With DFT-HSE06, we obtain for Mo2O2(PO4)(P2O7) (space group P-1) a maximum magnitude of the atomic-sphere moment μ(Mo) of 0.41 Bohr magnetons.

With DFT-r2SCAN, we obtain for ordered Mg0.2Cd0.8O (space group I-4) (at 300 K) a κL ∥ a (within one 100 nm grain) of 4.2 W/m·K, a b-axis lattice thermal conductivity of a single 100 nm grain of 4.2 W/m·K and a κL along c in a single 100 nm grain of 3.8 W/m·K.

With r2SCAN+rVV10 with HSE06 band edges, we obtain for O on Se's site in orthorhombic Bi2Se3 (space group Pnma) (site 4c at 0.22 0.25 0.3, in the growth that favours it most) a formation energy in the +2 charge state with the Fermi level at the valence band maximum of -0.39 eV, a formation energy in the +1 charge state with the Fermi level at the valence band maximum of 0.73 eV and a formation energy in the 0 charge state with the Fermi level at the valence band maximum of 0.68 eV.

Calculations on FrPH4 (space group Cmcm) with DFT-r2SCAN yield a formation energy relative to the convex hull of 14 meV/atom, a theoretical density of 3.12 g/cm³ and a ΔHf (incl. SOC) of -0.210 eV/atom.

Calculations on FrH5I2O6F4 (space group P21/c) with DFT-r2SCAN yield a formation energy relative to the convex hull of 0.0 meV/atom, a theoretical density of 4.27 g/cm³ and a ΔHf (incl. SOC) of -1.218 eV/atom.

Calculations on NiSiP2 (space group P-4m2) with MACE-MPA-0 (machine-learned potential) yield a V/N of 16.9 Å³/atom.

With DFT-r2SCAN, we obtain for Co8Pt3 (space group C2/m) a net magnetic moment μ of 1.49 μB/atom.

Calculations on magnesium incorporated on the aluminum sublattice in Sr3Al2As4 (space group C2/c) with DFT-HSE06 (remark: further charges may be stable) yield a transition level ε(0/1−) measured from the VBM of 0.02 eV and a transition level ε(0/1−) measured down from the CBM of 1.76 eV.

Calculations on CuC2N3 (space group Cmcm) with r2SCAN+D3(BJ) yield a calculated Eg of 2.35 eV.

Calculations on a (101) slab of Pd5AgP (space group P4/mmm) (terminated by Pd over Pd and Pd and, on the other side, terminated by Pd over Pd and AgP) with DFT-r2SCAN yield a mean surface excess energy per unit area of 1.43 J m-2 and an average isotropic surface stress (positive = tensile) of 1.6 N/m.

With DFT-HSE06, we obtain for a chemically disordered alloy of GdAl0.125Ga0.875O3 (space group Pnma) a calculated Eg of 5.91 eV.

With DFT-r2SCAN, we obtain for Y3NiAl3Sn2 (space group P-62m) an unscreened free-electron (Drude) plasma energy of 3.37 eV, a minimum unscreened ħω_p over polarizations of 2.90 eV, a lowest plasmon energy of 14.32 eV, a total solar absorptance of an opaque surface of 49 %, a T_lum (film thickness 10 nm) of 24 % and a hyperbolic bandwidth of 0.00 eV.

Calculations on HgCd2Se3 (space group Cc) with DFT-HSE06 yield a calculated Eg of 0.93 eV.

Calculations on interstitial ruthenium (Ru_i) diffusion in monoclinic HfO2 (space group P21/c) (q=+1, unpaired electrons: 1) with DFT-r2SCAN yield a barrier to migration along the (1 0 0) plane of 3.21 eV and an upper-bound estimate of the three-dimensional migration energy barrier of 3.69 eV.

With DFT-r2SCAN, we obtain for CsCrP2S7 (space group C2) a mean atomic spin moment of chromium including its induced spin density of 3 Bohr magnetons.

With DFT-r2SCAN, we obtain for Co2TiIn (space group P4/mmm) an unscreened free-electron (Drude) plasma energy of 3.57 eV, a minimum unscreened ħω_p over polarizations of 2.23 eV, a lowest plasmon energy of 14.00 eV, a total solar absorptance of an opaque surface of 49 %, a T_lum (film thickness 10 nm) of 20 % and a hyperbolic bandwidth of 0.07 eV.

With HSE06 with spin–orbit coupling, we obtain for hole-type charge carriers in InAlO3 (space group Pnma) a maximum power factor divided by relaxation time at room temperature of 21 ×10¹⁰ W/(m K² s), a maximum power factor divided by relaxation time at 600 K of 36 ×10¹⁰ W/(m K² s) and a maximum power factor divided by relaxation time at 900 K of 40 ×10¹⁰ W/(m K² s).

With r2SCAN and r2SCAN+rVV10, we obtain for Ga2S3 (space group Cm) (remark: signs depend on the cell's orientation) a Pockels tensor component r62 (electronic part) of -1.31 pm/V, a Pockels tensor component r42 (electronic part) of -0.54 pm/V, a Pockels tensor component r31 (electronic part) of 1.19 pm/V, a Pockels tensor component r53 (electronic part) of 1.27 pm/V, a Pockels tensor component r13 (electronic part) of -0.92 pm/V and a Pockels tensor component r33 (electronic part) of 1.57 pm/V.

Calculations on the Mössbauer hyperfine parameters of 121Sb in Sc4SbAsTe2 (space group P2/m) with DFT-r2SCAN yield a Sb Mössbauer isomer shift with respect to InSb of 1.55 mm/s, an antimony nuclear quadrupole coupling e²Qq of -0.14 mm/s, a Vzz(Sb) of 0.31 ×10²¹ V/m² and an EFG asymmetry parameter η at the Sb site of 0.71.

With r2SCAN+U, we obtain for Pb5Ti5O14 (space group P1) a V/N of 14.0 Å³/atom.

With r2SCAN with spin–orbit coupling, we obtain for SrAg2SnSe4 (space group I222) (remark: The undoped crystal's own electrons and holes change the coefficient by 10 μV/K or more up to 10¹⁸ per cm³ at 300 K, up to 10¹⁹ at 600 K and up to 10¹⁹ at 900 K, and the second set's often at heavier doping and lower temperature too. Those values hang on the gap, and on giving electrons and holes the same relaxation time. r2SCAN usually makes a gap too narrow. HSE06 gives these bands a gap of 0.62 eV) an intrinsic Seebeck coefficient along the c axis at room temperature of -150 uV/K, an intrinsic Seebeck coefficient along the c axis at 600 K of -98 uV/K and an intrinsic Seebeck coefficient along the c axis at 900 K of -69 uV/K.

Calculations on VIrPt2 (space group Ama2) with DFT-r2SCAN yield a nearest-neighbour Pt–Pt distance of 2.67 Å and a distance between the nearest vanadium and iridium atoms of 2.67 Å.

Calculations on GdYBiO2 (space group I4mm) with DFT-r2SCAN yield a N(EF) including spin-orbit coupling of 0.13 per eV per atom.

Calculations on bromine incorporated on the oxygen site in amorphous TiO2 (mean over sites) with DFT-HSE06 (remark: this method failed its lab check; a learned potential made the glass; the carrier often lies away from the defect) yield a transition level ε(0/1−) measured from the VBM of 3.48 eV, a transition level ε(0/1−) measured down from the CBM of 0.76 eV, a transition level ε(1+/1−) measured from the VBM of 3.48 eV and a transition level ε(1+/1−) measured down from the CBM of 0.76 eV.

Calculations on Ti4ZnGe7 (space group I-4m2) with DFT-r2SCAN (remark: metallic, and in good metals electrons carry most of the heat) yield a Pugh's ratio B/G of 1.41, a P-wave velocity VP of 5.89 km s⁻¹, a transverse acoustic velocity of 3.56 km s⁻¹, an average sound speed v_avg of 3.94 km s⁻¹, a Debye characteristic temperature of 466 K and a κ_min of 1.1 W/m·K.

Calculations on ScMgZrZn (space group P4mm) with DFT-r2SCAN yield a magnetisation μ0M of 0.065 T and a spin polarization P at the Fermi energy of -11 %.

Calculations on NaSr3Be3(BO3)3F4 (space group R3m) with DFT-r2SCAN yield a bulk modulus K of 83 GPa.

With r2SCAN+U, we obtain for Li3MnNbO6 (space group C2) a magnetisation μ0M of 0.32 T.

With r2SCAN with HSE06 band edges, we obtain for oxygen incorporated on the nitrogen sublattice in Y2(CN2)3 (space group R-3c) a ZPL (h⁺ capture at q = -1) of 2.98 eV and a classical barrier height Eb for nonradiative h⁺ capture at q = -1 of 0.04 eV.

Calculations on Eu2(CN2)Cl2 (space group C2/m) (at 600 K) with DFT-r2SCAN yield an upper cut-off frequency enclosing 50% of the integrated spectral thermal conductivity κ(ω) for 100 nm grains of 50 cm-1 and an upper cut-off frequency enclosing 90% of the integrated spectral thermal conductivity κ(ω) for 100 nm grains of 108 cm-1.

With r2SCAN with HSE06 band edges, we obtain for a neodymium antisite on the molybdenum site in β-RbNdMo2O8 a ZPL (h⁺ capture at q = -1) of 3.06 eV, a relaxation energy for hole capture in charge state -1 of 1.44 eV, a ⟨ħω⟩ (h⁺ capture, initial q = -1) of 68 meV, a lower bound on the Huang–Rhys factor S for hole capture in charge state -1 of 21.2, a classical barrier height Eb for nonradiative h⁺ capture at q = -1 of 0.46 eV and a luminescence band maximum for radiative capture of a hole by the defect with charge -1 of 1.63 eV.

Calculations on Ga2GeAt6 (space group R3) with r2SCAN+rVV10 yield a Vzz(Ge) of -0.141 ×10²¹ V/m², an EFG asymmetry parameter η at the Ge site of 0.00, an absolute value of eQV_zz/h at the germanium nucleus of 0.666 MHz and a frequency of the uppermost Ge NQR line of 0.111 MHz.